Simulation summary

formula  symmetry  case  functional  remark  result
gallium phosphide (GaP)  -  complex of a Te-on-P substitution and an O-on-P substitution  HSE06  the host may rearrange around O_P–Te_P(0)  pair binding energy (O_P (q = -1) + Te_P (q = +1) → (O_P–Te_P) (q = 0), positive means attraction) 1.03 eV
wurtzite AlN  P63mc  Li on Al's site next to S on N's site  HSE06  -  pair binding energy (Li_Al (q = +1) + S_N (q = +1) → (Li_Al–S_N) (q = +2), positive means attraction) 1.14 eV; pair binding energy (Li_Al (q = 0) + S_N (q = +1) → (Li_Al–S_N) (q = +1), positive means attraction) 1.20 eV; pair binding energy (Li_Al (q = -1) + S_N (q = +1) → (Li_Al–S_N) (q = 0), positive means attraction) 1.47 eV; pair binding energy (Li_Al (q = -2) + S_N (q = +1) → (Li_Al–S_N) (q = -1), positive means attraction) 1.97 eV
HZO (HfZrO4)  Pc  complex of a Ta-on-Hf substitution and a Si-on-Hf substitution, alloy with ordered site occupancy  r²SCAN  some electrons of Si_Hf–Ta_Hf(-2) may be the host's own; some electrons of Si_Hf(-2) may be the host's own  pair binding energy (Si_Hf (q = -2) + Ta_Hf (q = 0) → (Si_Hf–Ta_Hf) (q = -2), positive means attraction) 0.29 eV
monoclinic zirconia  -  complex of a F interstitial defect and a Mg-on-Zr substitution  PBE0  Mg_Zr–F_i can rearrange into a lower defect; F_i can rearrange into a lower defect  pair binding energy (Mg_Zr (q = -2) + F_i (q = -1) → (Mg_Zr–F_i) (q = -3), positive means attraction) -0.04 eV